Calculated properties

VSn in #139 was studied in r2SCAN, where its E above hull equals 77 meV/atom, its cohesive energy equals 4.02 eV atom⁻¹, its electronic density of states at the Fermi level N(EF) equals 0.55 per eV per atom, its bare linear specific-heat coefficient γb equals 2.62 mJ/(mol K²), its volumetric mass density equals 7.18 g/cm3 and its formation enthalpy with spin-orbit coupling equals -0.049 eV atom⁻¹.
ZrTiVMn₃ in #160 (double counting: fixed, bands: pbesol, kelvin: 600) was studied in PBEsol+DMFT at 600 K with a fixed double counting, where its minimum of the magnetic-ion character at the VBM and at the CBM (DMFT, 0 if gapless or if the gap is set by a wide band) equals 0.00 % and its electronic heat capacity coefficient by DMFT equals 49.8 mJ/(mol K²).
Within r2SCAN, CuSn:Au,Ga (3 Au_Cu per 10 Cu sites, 2 Ga_Sn per 10 Sn sites) is found to have a volume change on formation from the elements of -2.78 %, a formation energy (E_form) of -0.0961 eV/atom and a decomposition energy (compound minus competing phases) of 0.030 eV/atom.
Cs₃Tl₂MgBr₉ in #164 was studied in r²SCAN+rVV10, where its E above hull equals 45 meV/atom, its cohesive energy equals 2.94 eV atom⁻¹, its electronic density of states at the Fermi level N(EF) equals 0.04 per eV per atom, its bare linear specific-heat coefficient γb equals 1.3 mJ/(mol K²), its volumetric mass density equals 4.86 g/cm3 and its formation enthalpy with spin-orbit coupling equals -1.443 eV atom⁻¹.
Within r2SCAN, Ta₆WRh in #200 is found to have an E above hull of 26 meV/atom, a cohesive energy of 7.83 eV atom⁻¹, an electronic density of states at the Fermi level N(EF) of 0.75 per eV per atom, a bare linear specific-heat coefficient γb of 14.08 mJ/(mol K²), a volumetric mass density of 16.43 g/cm3 and a formation enthalpy with spin-orbit coupling of -0.190 eV atom⁻¹.
La₄SiBiN in #63 was studied in r²SCAN+rVV10, where its E above hull equals 88 meV/atom, its cohesive energy equals 5.20 eV atom⁻¹, its electronic density of states at the Fermi level N(EF) equals 0.53 per eV per atom, its bare linear specific-heat coefficient γb equals 8.68 mJ/(mol K²), its volumetric mass density equals 6.62 g/cm3 and its formation enthalpy with spin-orbit coupling equals -1.036 eV atom⁻¹.
CsGdCdTe₃ in #63 was studied in r²SCAN+rVV10, where its S_vib at 50 K equals 65.4 J/(mol K), its S_vib at 100 K equals 142.8 J/(mol K), its S_vib at 200 K equals 238.2 J/(mol K), its S_vib at 298 K equals 296.4 J/(mol K), its S_vib at 600 K equals 400.2 J/(mol K) and its S_vib at 1000 K equals 476.4 J/(mol K).
Within r2SCAN, La₃Rh₄As₄ in #71 is found to have an E above hull of 12 meV/atom, a cohesive energy of 5.29 eV atom⁻¹, an electronic density of states at the Fermi level N(EF) of 0.36 per eV per atom, a bare linear specific-heat coefficient γb of 9.2 mJ/(mol K²) and a volumetric mass density of 8.41 g/cm3.